Simulation summary

Al2Mo3O12 in Pbcn, Cl on O's site, site 8d at 0.17 0.14 0.19, in the growth that favours it most
functional: r²SCAN with HSE06 band edges
remark: further charges may be stable
formation energy with Fermi level at valence band top (charge +1): -1.46 eV
formation energy with Fermi level at valence band top (charge 0): 2.12 eV

chalcopyrite AgGaSe2 in I-42d, Ga on Se's site, in the growth that favours it most
functional: r²SCAN with HSE06 band edges
remark: further charges may be stable
formation energy with Fermi level at valence band top (charge +3): 1.56 eV
formation energy with Fermi level at valence band top (charge +2): 1.75 eV
formation energy with Fermi level at valence band top (charge +1): 1.63 eV
formation energy with Fermi level at valence band top (charge 0): 2.44 eV
formation energy with Fermi level at valence band top (charge -1): 3.56 eV
formation energy with Fermi level at valence band top (charge -2): 5.95 eV

ScRhF6 in R-3, rhombohedral, point defect O_F, at the chemical potential limit most favorable to the defect
functional: r²SCAN with HSE06 band edges
formation energy with Fermi level at valence band top (charge 0): 1.45 eV
formation energy with Fermi level at valence band top (charge -1): 4.14 eV

Zn2SnSiP4 in I-4, tetragonal, point defect Li_Zn, 2c site at fractional coordinates (0, 0.5, 0.25), growth optimized for forming this defect
functional: r²SCAN with HSE06 band edges
formation energy with Fermi level at valence band top (charge 0): 1.24 eV
formation energy with Fermi level at valence band top (charge -1): 1.28 eV

BiIrSe in P213, cubic, point defect S_Se, at the chemical potential limit most favorable to the defect
functional: r²SCAN with HSE06 band edges
formation energy with Fermi level at valence band top (charge 0): 0.09 eV

HgBeSe2 in I-42d, tetragonal, point defect Al_Be, at the chemical potential limit most favorable to the defect
functional: r²SCAN with HSE06 band edges
formation energy with Fermi level at valence band top (charge +1): -0.99 eV
formation energy with Fermi level at valence band top (charge 0): 0.86 eV

Cu3Ga3SiSe8 in P-4, tetragonal, point defect Cr_Cu, 1a (0, 0, 0), allowed μ_i giving the lowest defect ΔH_f
functional: r²SCAN with HSE06 band edges
formation energy with Fermi level at valence band top (charge +2): 0.69 eV
formation energy with Fermi level at valence band top (charge +1): 0.34 eV
formation energy with Fermi level at valence band top (charge 0): 1.27 eV

RbBe2P3O10 in C2/c, monoclinic, point defect N_O, 8f site at (0.05, 0.27, 0.65), most favorable growth conditions for the defect
functional: r²SCAN with HSE06 band edges
formation energy with Fermi level at valence band top (charge +1): 1.96 eV
formation energy with Fermi level at valence band top (charge 0): 2.11 eV
formation energy with Fermi level at valence band top (charge -1): 4.74 eV

Sr2MgTeO6 in C2/m, monoclinic, point defect H_i, at the chemical potential limit most favorable to the defect
functional: r²SCAN with HSE06 band edges
remark: further charges may be stable
formation energy with Fermi level at valence band top (charge +1): -1.31 eV
formation energy with Fermi level at valence band top (charge -1): 6.72 eV

ZnWN2 in P63/mmc, interstitial H, in the growth that favours it most
functional: r²SCAN with HSE06 band edges
formation energy with Fermi level at valence band top (charge +1): 2.31 eV
formation energy with Fermi level at valence band top (charge 0): 3.26 eV
formation energy with Fermi level at valence band top (charge -1): 4.25 eV

cubic ZrOS, point defect O_S, at the chemical potential limit most favorable to the defect
functional: r²SCAN with HSE06 band edges
formation energy with Fermi level at valence band top (charge 0): 1.29 eV

In2GeS4 in Pnma, interstitial H, in the growth that favours it most
functional: r²SCAN with HSE06 band edges
formation energy with Fermi level at valence band top (charge +1): 0.54 eV
formation energy with Fermi level at valence band top (charge -1): 2.71 eV

LiCa7Ge3H3 in Pnma, orthorhombic, point defect Li_Ca, position 8d, fractional coordinates 0.18, 0.12, 0.55, growth limit with the lowest E_form for this defect
functional: r²SCAN with HSE06 band edges
remark: further charges may be stable
formation energy with Fermi level at valence band top (charge -1): 0.82 eV

Sc11Nb3O24 in P1, triclinic, point defect Mg_Sc, 1a (0.02, 0.8, 0.68), allowed μ_i giving the lowest defect ΔH_f
functional: r²SCAN with HSE06 band edges
remark: further charges may be stable
formation energy with Fermi level at valence band top (charge +2): 0.12 eV
formation energy with Fermi level at valence band top (charge 0): 1.70 eV
formation energy with Fermi level at valence band top (charge -1): 2.63 eV

NH4Y(C2O4)(SO4)·H2O in P21/c, F on O's site, site 4e at 0.18 0.08 0.95, in equilibrium with the phases into which the crystal would decompose
functional: r²SCAN+rVV10 with HSE06 band edges
formation energy with Fermi level at valence band top (charge +1): -1.11 eV
formation energy with Fermi level at valence band top (charge -1): 6.48 eV

MgGe2O5 in P-1, triclinic, point defect Dy_Mg, at the chemical potential limit most favorable to the defect
functional: r²SCAN with HSE06 band edges
remark: further charges may be stable
formation energy with Fermi level at valence band top (charge +1): -2.49 eV
formation energy with Fermi level at valence band top (charge -1): 7.08 eV

Bi2S6O21 in P-1, triclinic, point defect H_i, at the chemical potential limit most favorable to the defect
functional: r²SCAN+rVV10 with HSE06 band edges
formation energy with Fermi level at valence band top (charge +1): -2.31 eV
formation energy with Fermi level at valence band top (charge -1): 4.13 eV

Janus SnSeS, point defect S_Se, at the chemical potential limit most favorable to the defect
functional: r²SCAN+rVV10 with HSE06 band edges
remark: further charges may be stable
formation energy with Fermi level at valence band top (charge 0): -0.10 eV

BaAs2 in Pc, monoclinic, point defect N_As, 2a (0.9, 0.35, 0.71), allowed μ_i giving the lowest defect ΔH_f
functional: r²SCAN+rVV10 with HSE06 band edges
formation energy with Fermi level at valence band top (charge 0): 1.97 eV
formation energy with Fermi level at valence band top (charge -2): 3.96 eV

tilasite (CaMg(AsO4)F), point defect S_F, at the chemical potential limit most favorable to the defect
functional: r²SCAN with HSE06 band edges
remark: further charges may be stable
formation energy with Fermi level at valence band top (charge +3): -3.34 eV
formation energy with Fermi level at valence band top (charge +2): -0.68 eV
formation energy with Fermi level at valence band top (charge +1): 1.22 eV
formation energy with Fermi level at valence band top (charge 0): 4.17 eV
formation energy with Fermi level at valence band top (charge -1): 8.14 eV

alpha-GeTe in R3m, V on Ge's site, in the growth that favours it most
functional: r²SCAN+rVV10 with HSE06 band edges
formation energy with Fermi level at valence band top (charge +2): 1.70 eV
formation energy with Fermi level at valence band top (charge +1): 1.04 eV
formation energy with Fermi level at valence band top (charge 0): 0.77 eV
formation energy with Fermi level at valence band top (charge -3): 3.69 eV

Ag2B2SeS3 in C2, monoclinic, point defect H_i, at the chemical potential limit most favorable to the defect
functional: r²SCAN with HSE06 band edges
formation energy with Fermi level at valence band top (charge +1): 0.62 eV
formation energy with Fermi level at valence band top (charge 0): 2.43 eV
formation energy with Fermi level at valence band top (charge -1): 2.65 eV

2H-MoS2 in P63/mmc, interstitial Fe, in the growth that favours it most
functional: r²SCAN+rVV10 with HSE06 band edges
formation energy with Fermi level at valence band top (charge +2): 0.82 eV
formation energy with Fermi level at valence band top (charge +1): 0.93 eV
formation energy with Fermi level at valence band top (charge 0): 1.76 eV
formation energy with Fermi level at valence band top (charge -1): 3.03 eV
formation energy with Fermi level at valence band top (charge -2): 4.41 eV

Ba2ZnF6 in I4/mmm, tetragonal, point defect H_i, at the chemical potential limit most favorable to the defect
functional: r²SCAN with HSE06 band edges
formation energy with Fermi level at valence band top (charge +1): -2.55 eV
formation energy with Fermi level at valence band top (charge -1): 6.46 eV